First-principles data

Calculations on Sn_Sc in Sr2Sc2O5 (strontium scandium oxide) (C2/m) with r2SCAN, against HSE06's band edges yield a donor level below the CBM of 1.60 eV, an acceptor level above the VBM of 3.66 eV and a deepest defect level measured from the nearest band edge of 1.60 eV.
With r2SCAN+rVV10, against HSE06's band edges, we obtain for P on S's site in HgZn2Be2S5 (P21) a donor level below the CBM of 2.45 eV, an acceptor level above the VBM of 0.91 eV, a deepest defect level measured from the nearest band edge of 0.91 eV, an E_peak of the acceptor emission of 2.08 eV and a classical capture barrier of 2.62 eV.
With r2SCAN, against HSE06's band edges, we obtain for V on Sc's site in YSc3O6 (Ia-3) a donor level below the CBM of 2.62 eV, an acceptor level above the VBM of 4.25 eV and a deepest defect level measured from the nearest band edge of 2.62 eV.
With r2SCAN, against HSE06's band edges, we obtain for Fe_i in GaAl7O12 (gallium aluminum oxide) (R-3) a donor level below the CBM of 1.05 eV, an acceptor level above the VBM of 6.35 eV and a deepest defect level measured from the nearest band edge of 2.57 eV.
With r2SCAN, against HSE06's band edges, we obtain for Co on Ge's site in Mg2SnGeP4 (I-4) a donor level below the CBM of 1.67 eV, an acceptor level above the VBM of 0.90 eV and a deepest defect level measured from the nearest band edge of 0.95 eV.
Calculations on Ca_Al in AgCd2AlTe4 (silver cadmium aluminum telluride) (I-42m) with r2SCAN+rVV10, against HSE06's band edges yield a donor level below the CBM of 1.48 eV, an acceptor level above the VBM of 0.34 eV and a deepest defect level measured from the nearest band edge of 0.34 eV.
Calculations on Cu_i in Bi2O6S (C2/c) with r2SCAN, against HSE06's band edges yield a donor level below the CBM of 0.90 eV, an acceptor level above the VBM of 3.14 eV and a deepest defect level measured from the nearest band edge of 1.27 eV.
With r2SCAN, against HSE06's band edges, we obtain for Sb_Ge in Sn3GeO5 (P21) a donor level below the CBM of 1.88 eV, an acceptor level above the VBM of 0.45 eV and a deepest defect level measured from the nearest band edge of 0.45 eV.
Calculations on K_i in Sr3Ga2O6 (strontium gallium oxide) (I4/mmm) with a hydrogen-like model (on r2SCAN's band mass) (remark: a hydrogen-like estimate) yield a donor level below the CBM of 0.02 eV and a deepest defect level measured from the nearest band edge of 0.02 eV.
Calculations on interstitial C in Zr2ON2 (C2/m) with r2SCAN, against HSE06's band edges yield a donor level below the CBM of 1.02 eV and a deepest defect level measured from the nearest band edge of 1.36 eV.
Calculations on In_Cd in Cd2Mg2TeSe3 (C2) with r2SCAN+rVV10, against HSE06's band edges yield a donor level below the CBM of 0.39 eV, a deepest defect level measured from the nearest band edge of 0.39 eV, a defect-related photoluminescence (PL) peak energy of 1.30 eV and a classical capture barrier of 0.61 eV.
Calculations on Cu_i in zinc-blende cadmium sulfide with a hydrogen-like model (on r2SCAN's band mass) (remark: a hydrogen-like estimate) yield a donor level below the CBM of 0.03 eV and a deepest defect level measured from the nearest band edge of 0.03 eV.
Calculations on interstitial H in B3AsP2 (Cc) with r2SCAN, against HSE06's band edges yield a donor level below the CBM of 1.06 eV, a deepest defect level measured from the nearest band edge of 0.83 eV, an acceptor level above the VBM of 1.50 eV and a formation energy of interstitial H⁺ with the Fermi level at the valence band maximum of 2.24 eV.
With r2SCAN, against HSE06's band edges, we obtain for Cr on P's site in β-ZnP2 (P21/c) a donor level below the CBM of 1.13 eV, an acceptor level above the VBM of 0.65 eV and a deepest defect level measured from the nearest band edge of 0.65 eV.
With r2SCAN, against HSE06's band edges, we obtain for H_i in RbZn4B3O9 (P2/c) a donor level below the CBM of 1.22 eV, a deepest defect level measured from the nearest band edge of 1.22 eV, an acceptor level above the VBM of 3.55 eV and a formation energy of interstitial H⁺ with the Fermi level at the valence band maximum (H2 gas reference) of -1.77 eV.
Calculations on Ge_P in zinc-blende aluminum phosphide with r2SCAN, against HSE06's band edges yield a donor level below the CBM of 1.88 eV, an acceptor level above the VBM of 1.09 eV and a deepest defect level measured from the nearest band edge of 1.09 eV.